First-principles data

Calculations on La2Au2In in P4/mbm, no. 127 with r2SCAN yield a spectral width of the indefinite-permittivity range of 0.00 eV and an average imaginary part of the interband relative permittivity (800–2500 nm) of 36.
With r2SCAN, we obtain for Ba2CaPt2 in Immm a spectral width of the indefinite-permittivity range of 0.00 eV and an average imaginary part of the interband relative permittivity (800–2500 nm) of 18.
Calculations on SrNiZn in C2/m, no. 12 with r2SCAN yield a spectral width of the indefinite-permittivity range of 0.00 eV and an average imaginary part of the interband relative permittivity (800–2500 nm) of 28.
Calculations on Sr2InBi5 in I4/mmm, no. 139 with r2SCAN+rVV10 yield a spectral width of the indefinite-permittivity range of 0.00 eV and an average imaginary part of the interband relative permittivity (800–2500 nm) of 55.
With r2SCAN, we obtain for Ca2AgAu2Zn in Ibam, no. 72 a spectral width of the indefinite-permittivity range of 0.00 eV and an average imaginary part of the interband relative permittivity (800–2500 nm) of 28.
Calculations on ScZnInGa in Pmmm with r2SCAN yield a spectral width of the indefinite-permittivity range of 0.00 eV and an average imaginary part of the interband relative permittivity (800–2500 nm) of 25.
Calculations on Zr2Si in P-62m with r2SCAN yield a spectral width of the indefinite-permittivity range of 0.00 eV and an average imaginary part of the interband relative permittivity (800–2500 nm) of 30.
With r2SCAN+rVV10, we obtain for BaPt2Bi2 in P21/m a spectral width of the indefinite-permittivity range of 0.00 eV and an average imaginary part of the interband relative permittivity (800–2500 nm) of 29.
Calculations on SrPd5Sn2 in Immm, no. 71 with r2SCAN yield a spectral width of the indefinite-permittivity range of 0.00 eV and an average imaginary part of the interband relative permittivity (800–2500 nm) of 37.
Calculations on Y2Ni3RuGa4 in P-4m2, no. 115 with r2SCAN yield a spectral width of the indefinite-permittivity range of 0.00 eV and an average imaginary part of the interband relative permittivity (800–2500 nm) of 40.
Calculations on Y2Pd3Ge2 in C2/m, no. 12 with r2SCAN yield a spectral width of the indefinite-permittivity range of 0.00 eV and an average imaginary part of the interband relative permittivity (800–2500 nm) of 31.
With r2SCAN, we obtain for Ag6InSb in Pmm2, no. 25 a spectral width of the indefinite-permittivity range of 0.00 eV and an average imaginary part of the interband relative permittivity (800–2500 nm) of 35.